## Ca3Au9Sn2 [Immm]
r²SCAN results
plasma frequency: 4.24 eV
rms Fermi velocity: 6.67 ×10⁵ m/s
resistivity times mean free path: 19.6 ×10⁻¹⁶ Ω m²
lowest plasma frequency: 3.66 eV
highest plasma frequency: 5.04 eV
resistivity times mean free path along best axis: 14.9 ×10⁻¹⁶ Ω m²

## PrRuSi2 [P21/m]
r²SCAN results
vibrational free energy (50 K): 42 meV/atom
vibrational free energy (100 K): 39 meV/atom
vibrational free energy (200 K): 25 meV/atom
vibrational free energy (298 K): 2 meV/atom
vibrational free energy (600 K): -112 meV/atom
vibrational free energy (1000 K): -322 meV/atom

## V12Rh3Ir [Pmmm]
r²SCAN results
states at the Fermi level: 0.50 per eV per atom

## Zn2VN3 [Cmc21], Ni atom occupying a Zn lattice site
HSE06 results
transition level above valence band (+1/0): 0.57 eV
transition level below conduction band (+1/0): 1.77 eV

## Y5CuTe4 [I4/m]
r2SCAN+rVV10 results
nearest neighbours (Y–Cu): 2.74 Å
nearest neighbours (Y–Te): 3.07 Å

## Pb2SnS3 [Imm2]
r2SCAN+rVV10 results
field gradient Vzz (Pb): -1.39 ×10²¹ V/m²
field gradient's asymmetry (Pb): 0.26
field gradient Vzz (Sn): -0.79 ×10²¹ V/m²
field gradient's asymmetry (Sn): 0.86

## Mo5B3 [I4/mcm]
r²SCAN results
absorption of a small sphere in water (400 to 700 nm): 14 μm²/μm³
absorption of a small sphere in water (700 to 1350 nm): 3.5 μm²/μm³

## CaPdCu2Si [Imm2]
r²SCAN results
shear modulus: 32.0 GPa
Young's modulus: 86.5 GPa
Poisson ratio: 0.35
density: 6.02 g/cm³
hydrostatic bulk modulus: 95.1 GPa
universal anisotropy index: 0.95

## anti-Ruddlesden-Popper Sr4P2O [I4/mmm], holes
HSE06 with spin–orbit coupling results
highest power factor over relaxation time (300 K): 14 ×10¹⁰ W/(m K² s)
highest power factor over relaxation time (600 K): 34 ×10¹⁰ W/(m K² s)
highest power factor over relaxation time (900 K): 51 ×10¹⁰ W/(m K² s)

## defect chalcopyrite CdAl2Te4 [I-4], interstitial H
HSE06 results
transition level above valence band (+1/-1): 1.29 eV
transition level below conduction band (+1/-1): 1.28 eV

## NaAg3O2 [Ibam], at 300 K
r²SCAN results
median free path (heat carriers): 8.0 nm
median speed (heat carriers): 1.4 km/s
median lifetime (heat carriers): 6.2 ps

## Zr3PdPt2Zn2In [Amm2]
r²SCAN results
unscreened plasma energy of free electrons: 3.44 eV
least unscreened plasma energy over polarisations: 2.03 eV
lowest plasmon: 13.50 eV
sunlight absorbed by an opaque piece: 44 %
daylight through a 10 nm film: 19 %
width of hyperbolic range: 0.00 eV